We ran r2SCAN on Ga$_{2}$Cu$_{15}$Sr$_{2}$ (space group R-3m) and found that its hyperbolic spectral bandwidth Δ(ħω) is 0.00 eV and its interband ε$_{2}$ averaged over 800–2500 nm is 55.
When CaSc3Ru2 (space group P4/mmm) is calculated with r2SCAN, the hyperbolic spectral bandwidth Δ(ħω) is 0.00 eV and the interband ε$_{2}$ averaged over 800–2500 nm is 28.
When TaNi9Al2 (space group P4/mmm) is calculated with r2SCAN, the hyperbolic spectral bandwidth Δ(ħω) is 0.00 eV and the interband ε$_{2}$ averaged over 800–2500 nm is 48.
We ran r2SCAN on AgMg$_{3}$Sc$_{4}$ (space group P4/mmm) and found that its hyperbolic spectral bandwidth Δ(ħω) is 0.00 eV and its interband ε$_{2}$ averaged over 800–2500 nm is 23.
We ran r2SCAN on LaInGa2 (space group P4/mmm) and found that its hyperbolic spectral bandwidth Δ(ħω) is 0.00 eV and its interband ε$_{2}$ averaged over 800–2500 nm is 40.
When PdY$_{2}$Te (space group R-3m) is calculated with r2SCAN+rVV10, the hyperbolic spectral bandwidth Δ(ħω) is 0.00 eV and the interband ε$_{2}$ averaged over 800–2500 nm is 23.
When Al$_{8}$ZnPd$_{2}$ (space group C2/m) is calculated with r2SCAN, the hyperbolic spectral bandwidth Δ(ħω) is 0.00 eV and the interband ε$_{2}$ averaged over 800–2500 nm is 53.
When La2NiAu3Ga4 (space group P-4m2) is calculated with r2SCAN, the hyperbolic spectral bandwidth Δ(ħω) is 0.00 eV and the interband ε$_{2}$ averaged over 800–2500 nm is 35.
We ran r2SCAN+rVV10 on SrSbF (space group P2$_{1}$/m) and found that its hyperbolic spectral bandwidth Δ(ħω) is 1.64 eV and its interband ε$_{2}$ averaged over 800–2500 nm is 32.
When Ga$_{2}$CuCa$_{8}$ (space group C2/m) is calculated with r2SCAN, the hyperbolic spectral bandwidth Δ(ħω) is 0.00 eV and the interband ε$_{2}$ averaged over 800–2500 nm is 33.
We ran r2SCAN on Al$_{2}$Ni$_{4}$La$_{2}$Ca (space group C2/m) and found that its hyperbolic spectral bandwidth Δ(ħω) is 0.00 eV and its interband ε$_{2}$ averaged over 800–2500 nm is 38.
We ran r2SCAN on Pt$_{4}$Sr$_{3}$As$_{4}$ (space group Pmmm) and found that its hyperbolic spectral bandwidth Δ(ħω) is 0.00 eV and its interband ε$_{2}$ averaged over 800–2500 nm is 24.